We ran DFT (r2SCAN) on orthorhombic RhAc4LiO8 (space group Cmmm) and found that its field gradient Vzz (Li) is 0.40 ×10²¹ V/m², its field gradient's asymmetry (Li) is 0.01, its quadrupole coupling size (Li) is 0.386 MHz, its highest NQR line (Li) is 0.193 MHz, its field gradient Vzz (Rh) is 14.8 ×10²¹ V/m² and its field gradient's asymmetry (Rh) is 0.07. When EuPaO4 (space group R-3m) is calculated with DFT (r2SCAN), the sizes of spin moments (with spin-orbit coupling, Eu) is 5.98 μB and the net spin moment (with spin-orbit coupling) is 5.98 μB per formula unit. When tetragonal ZrMg5Sc4 (space group P4/mmm) is calculated with DFT (r2SCAN), the electrons per atom (filled shells, Sc 3d) is 2.1, the band centre from the Fermi level (filled shells, Sc 3d) is -0.91 eV, the electrons per atom (filled shells, Zr 4d) is 3.6 and the band centre from the Fermi level (filled shells, Zr 4d) is -1.14 eV. When orthorhombic RhLiNa2H4 (space group Cmcm) is calculated with r²SCAN shifted to the HSE06 gap, the refractive index at 589 nm (along a) is 1.61, the refractive index at 589 nm (along b) is 2.08 and the refractive index at 589 nm (along c) is 2.06. When MnSbO (space group P4/nmm) is calculated with r²SCAN+rVV10, the states at the Fermi level per eV per atom of its element (Mn 3d) is 0.21, the states at the Fermi level per eV per atom of its element (Sb 5s) is 0.039, the states at the Fermi level per eV per atom of its element (Sb 5p) is 0.37 and the states at the Fermi level per eV per atom of its element (O 2p) is 0.12. We ran Meep, on r²SCAN with the gap of G0W0@r²SCAN on half-Heusler SnPtHf (gap: G0W0, wavelength: 365, period: 100, width: 30, height: 150) and found that its wire-grid extinction ratio at 365 nm is 48.8 dB and its wire-grid transmittance at 365 nm is 58 %. We ran hybrid DFT (HSE06) on a hydrogen dopant on an oxygen site in a-La–O (40 at.% La and 60 at.% O) (mean over sites) (remark: this method failed its lab check; a learned potential made the glass) and found that its transition level above valence band (+1/0) is 4.16 eV and its transition level below conduction band (+1/0) is 0.56 eV. We ran DFT (r2SCAN) on Pd2Pt7GaSb2 (space group Cmmm) and found that its unscreened plasma energy of free electrons is 3.59 eV, its least unscreened plasma energy over polarisations is 2.46 eV, its lowest plasmon is 19.65 eV, its plasmonic quality −ε1/ε2 at 633 nm is 0.09, its sunlight absorbed by an opaque piece is 38 % and its daylight through a 10 nm film is 14 %. When a-Al0.55Si0.4B0.05O1.7 is calculated with r²SCAN+rVV10 (remark: a learned potential made the glass), the mean Born charge (Al) is 2.72 e, the mean Born charge (B) is 2.15 e, the mean Born charge (O) is -1.69 e and the mean Born charge (Si) is 3.19 e. When the (112) face of tetragonal Al3Ga4InBa2 (space group P-4m2) (Al termination above Ga) is calculated with DFT (r2SCAN), the work function is 3.58 eV. When rhombohedral Sn2Ir3Mg2 (space group R-3m) is calculated with DFT (r2SCAN), the field gradient Vzz (Mg) is -1.76 ×10²¹ V/m², the field gradient's asymmetry (Mg) is 0.00, the quadrupole coupling size (Mg) is 8.47 MHz, the highest NQR line (Mg) is 2.54 MHz, the field gradient Vzz (Sn) is 16.3 ×10²¹ V/m² and the field gradient's asymmetry (Sn) is 0.00. When the C2/c LaNbO4(010)/C2/c PrNbO4(010) interface is calculated with r²SCAN+rVV10, the work of separation is 1.84 J/m², the shortest distance across is 2.49 Å and the interface dipole is -0.0325 eV. We ran r²SCAN+rVV10 on the F-43m ZnTe(110)/R-3m RbLuO2(10-14) interface and found that its work of separation is 0.46 J/m², its shortest distance across is 1.91 Å and its interface dipole is 1.86 eV. We ran r²SCAN+rVV10 on tetragonal Ag2Cs3Br7 (space group I4/mmm) and found that its colour CIELAB (L*) is 29, its colour CIELAB (a*) is 18, its colour CIELAB (b*) is 22 and its colour CIELAB (C*) is 28. When N on O's site next to Nb on Zr's site in monoclinic ZrO2 (space group P21/c) is calculated with hybrid DFT (HSE06), the metastable transition level above valence band (+1/0) is 1.23 eV and the metastable transition level below conduction band (+1/0) is 3.98 eV. When SiAsTe3 (space group R-3) (temperature: 600, bands: hse06, carriers: holes, doping: 19) is calculated with phonons at Γ and the response to a field (r²SCAN+rVV10), the static permittivity, as AMSET was given it is 47.0 and the polar phonon's effective energy is 18 meV. In the lab, undoped AlN (zincblende, F-43m) shows a band gap of 5.34 eV. When an antimony dopant on an aluminum site in zinc blende AlN (1 in 27) is calculated with r²SCAN+rVV10, the calculated widest gap near the Fermi level is 2.897 eV and the calculated gap between filled and empty levels is 0.047 eV. We ran r²SCAN+rVV10 on tetragonal ThAgNaBr6 (space group P42nm) and found that its mean Bader basin volume (Na) is 9.4 Å³, its mean Bader basin volume (Ag) is 20.1 Å³, its mean Bader basin volume (Th) is 21.3 Å³ and its mean Bader basin volume (Br) is 40.2 Å³. When orthorhombic HfSrS3 (space group Pmc21) is calculated with hybrid DFT (HSE06), the calculated least direct gap is 1.72 eV, the calculated band gap with spin-orbit coupling is 1.59 eV and the calculated least direct gap with spin-orbit coupling is 1.59 eV. When tetragonal InPd2Mg3 (space group P4/mmm) is calculated with DFT (r2SCAN), the shear modulus is 25.9 GPa, the Young's modulus is 69.5 GPa, the Poisson ratio is 0.34, the density is 6.19 g/cm³, the hydrostatic bulk modulus is 72.4 GPa and the universal anisotropy index is 2.4. We ran DFT (PBEsol) on Sr2CoMoO6 (space group I4/m) and found that its reflectance at 589 nm is 13.68 %, its refractive index at 589 nm is 2.109, its extinction coefficient at 589 nm is 0.326, its refractive index at 193 nm is 1.543 and its extinction coefficient at 193 nm is 0.971. When conduction-band electrons in monoclinic HgPb2O2Cl2 (space group C2/m) is calculated with r²SCAN + SOC, the Seebeck coefficient at 600 K (doping 1e+18 per cm³) is -608 μV/K, the Seebeck coefficient at 600 K (doping 1e+19 per cm³) is -412 μV/K, the Seebeck coefficient at 600 K (doping 1e+20 per cm³) is -227 μV/K and the Seebeck coefficient at 600 K (doping 1e+21 per cm³) is -86 μV/K. We ran DFT (r2SCAN) on hexagonal Al3Cu2RhHf3 (space group P-62m) and found that its shear modulus is 75.6 GPa, its Young's modulus is 194 GPa, its Poisson ratio is 0.28, its density is 9.55 g/cm³, its hydrostatic bulk modulus is 150 GPa and its universal anisotropy index is 0.70. When monoclinic FeMnRbCl5 (space group C2/c) is calculated with r²SCAN+U+rVV10 shifted to the HSE06 gap, the refractive index at 589 nm (along a) is 1.74, the refractive index at 589 nm (at 4° from b) is 1.76 and the refractive index at 589 nm (nearly perpendicular to the ab plane) is 1.77.